First-principles data

We ran r2SCAN meta-GGA on Al2Zn3S6 in R3, #146 and found that its mean on site force constant (Zn) is 113 N/m, its mean on site force constant (Al) is 204 N/m and its mean on site force constant (S) is 158 N/m.

When Sb8Se9S3 in P-1, #2 is calculated with r2SCAN+rVV10, the mean on site force constant (Sb) is 101 N/m, the mean on site force constant (Se) is 90 N/m and the mean on site force constant (S) is 90 N/m.

When GeBr2F10 in P21/c, #14 is calculated with r2SCAN+rVV10, the mean on site force constant (Ge) is 577 N/m, the mean on site force constant (Br) is 360 N/m and the mean on site force constant (F) is 153 N/m.

We ran r2SCAN meta-GGA on kappa-gallium oxide and found that its mean on site force constant (Ga) is 309 N/m and its mean on site force constant (O) is 254 N/m.